First-principles data

trigonal Sn2PtFe [P-3m1] | PBE | net magnetic moment 0.00 μB per formula unit
hexagonal Na3P | HSEsol | net magnetic moment 0.00 μB per formula unit
tetragonal Co3Ni2Rh [P4/mmm] | r²SCAN (remark: another spin order may be lower) | net magnetic moment 8.15 μB per formula unit
monoclinic VLiP2O7 [C2] | r²SCAN+U (remark: the magnetic order is undecided) | net magnetic moment 2.00 μB per formula unit
trigonal In2Sc3GdN6 [P3m1] | PBEsol (remark: another spin order may be lower) | net magnetic moment 7.00 μB per formula unit
tetragonal AgLuBa2O4 [P4/mmm] | r²SCAN | net magnetic moment 0.00 μB per formula unit
A15 AlV3 | LDA (remark: doubtful; other calculations of this phase find no net moment) | net magnetic moment 0.71 μB per formula unit
rhombohedral FeMn3Mo2 [R-3m] | MGGAC (remark: another spin order may be lower) | net magnetic moment 8.20 μB per formula unit
monoclinic VPu2K3S6 [C2/m] | r²SCAN | net magnetic moment 12.0 μB per formula unit
TlBaAlF6 [P4/nmm] | r²SCAN | net magnetic moment 0.00 μB per formula unit
CaMn2O5 [Pmmn] | HSE06 | net magnetic moment 0.00 μB per formula unit
triclinic Mn2CoNi2Li5O10 [P1] | r²SCAN+U+rVV10 | net magnetic moment 0.00 μB per formula unit